- CSi<sub>2</sub>ThTi<sub>2</sub> (P4/mmm, no. 123): DFT (r2SCAN) volume of the unit cell (6 atoms) 98.94 Å³
- FeI<sub>4</sub>Ni (P2<sub>1</sub>/m, no. 11): rVV10 volume of the conventional unit cell 369.9 Å³, number of formula units Z 2
- As<sub>2</sub>CCa<sub>3</sub>V (P-6m2, no. 187): MACE-MPA-0 (machine-learned potential) unit cell volume 153.1 Å³, number of formula units Z 1
- Ca<sub>4</sub>Ga<sub>2</sub>GeIr<sub>4</sub>Si (I4mm, no. 107): DFT-PBEsol unit cell volume 482.0 Å³, number of atoms in the cell 24
- PbTe<sub>5</sub>Zn<sub>4</sub> (Imm2, no. 44): PET-OMAD-S (machine-learned potential) cell volume V 617.3 Å³, number of formula units Z 2, volume per atom 30.87 Å³
- RhCdZn (P4/mmm): DFT (r2SCAN) unit-cell volume (Z = 2) 111.7 Å³
- In6TaVO8 (Pmm2): DFT-PBEsol volume of the unit cell (Z = 1) 297.1 Å³
- Al<sub>2</sub>Co<sub>3</sub>Nb (P4/mmm, no. 123): DFT (LDA) cell volume V 70.81 Å³, number of formula units Z 1, volume per atom 11.80 Å³
- Cr<sub>2</sub>VW (Fm-3m, no. 225): DFT (r2SCAN) volume of the conventional unit cell 206.9 Å³, number of atoms in the cell 16
- Ag<sub>2</sub>Au<sub>5</sub> (R-3m, no. 166): DFT-PBE volume of the unit cell (hexagonal axes) 375.4 Å³, number of formula units Z 3
- Ru7Co (Im-3m): DFT-PBE cell volume V 222.7 Å³, number of formula units Z 2, volume per atom 13.92 Å³
- N<sub>5</sub>Ti<sub>6</sub> (C2/m, no. 12): DFT-PBEsol cell volume V 222.6 Å³, number of atoms in the cell 22, volume per atom 10.12 Å³
- barium hypomanganate (Ba<sub>3</sub>Mn<sub>2</sub>O<sub>8</sub>) (R-3m, no. 166): DFT-PBEsol unit cell volume (hexagonal axes, Z = 3) 589.1 Å³
- potassium trihydrogen selenite (KH<sub>3</sub>Se<sub>2</sub>O<sub>6</sub>) (Pbcn, no. 60): BLYP volume of the unit cell 762.2 Å³, number of atoms in the cell 48, volume per atom 15.88 Å³
- lithium metaantimonate (LiSbO<sub>3</sub>) (R-3, no. 148): DFT (r2SCAN) cell volume (hexagonal axes) 309.9 Å³, number of formula units Z 6
- Ta2Fe4ZnGe (P4/mmm): r2SCAN+rVV10 unit-cell volume 104.6 Å³, number of atoms in the cell 8, volume per atom 13.07 Å³
- Al<sub>10</sub>As<sub>7</sub>Ga<sub>5</sub>Sb<sub>8</sub> (C2, no. 5): r2SCAN+rVV10 conventional cell volume 1549 Å³, number of formula units Z 2
- LiH (Fm-3m): PBE+D3 unit cell volume (8 atoms) 59.91 Å³
- Hg<sub>2</sub>SeTe (R-3m, no. 166): DFT-PBE volume of the unit cell (hexagonal axes, 12 atoms) 320.1 Å³
- CsCl-type caesium iodide: BEEF-vdW volume of the conventional unit cell (Z = 1) 105.9 Å³, volume per atom 52.93 Å³
- Ba2Li2HfS5 (C2/m): hybrid DFT (HSE06) volume of the conventional unit cell 465.7 Å³, number of atoms in the cell 20, volume per atom 23.29 Å³
- GeOsS<sub>4</sub>Sn<sub>2</sub> (P1, no. 1): DFT (r2SCAN) volume of the unit cell (Z = 1) 172.5 Å³, volume per atom 21.56 Å³
- MnO<sub>4</sub>Ru (I4<sub>1</sub>md, no. 109): hybrid DFT (HSE06) conventional cell volume 234.7 Å³, number of atoms in the cell 24, volume per atom 9.780 Å³
- Al<sub>3</sub>O<sub>6</sub>Y (R3, no. 146): MACE-MPA-0 (machine-learned potential) unit cell volume (hexagonal axes) 296.8 Å³, number of formula units Z 3
- Al<sub>2</sub>AsB<sub>2</sub>N<sub>3</sub> (Cm, no. 8): DFT (LDA) volume of the unit cell (16 atoms) 182.8 Å³
- LuO<sub>6</sub>Rh<sub>3</sub> (C2/m, no. 12): DFT (r2SCAN) volume of the conventional unit cell 242.0 Å³, number of formula units Z 2
- B2 RuTi: DFT (LDA) volume of the conventional unit cell (2 atoms) 27.56 Å³
- spinel cobalt(II,III) sulfide: DFT (r2SCAN) conventional cell volume 792.7 Å³, number of atoms in the cell 56
- LuNbO<sub>8</sub>Si<sub>2</sub> (I-4, no. 82): r2SCAN+rVV10 unit cell volume (Z = 2) 233.2 Å³
- Se<sub>2</sub>TeZn<sub>3</sub> (I-4m2, no. 119): r2SCAN+rVV10 cell volume 291.0 Å³, number of atoms in the cell 12
- Hf<sub>2</sub>O<sub>5</sub>Zn (Cmcm, no. 63): SevenNet-l3i5 (machine-learned potential) unit-cell volume (Z = 4) 436.8 Å³
- Cr<sub>2</sub>F<sub>6</sub>Hg<sub>2</sub>O (I4<sub>1</sub>/amd, no. 141): PBE+U unit-cell volume 642.0 Å³, number of formula units Z 4, volume per atom 14.59 Å³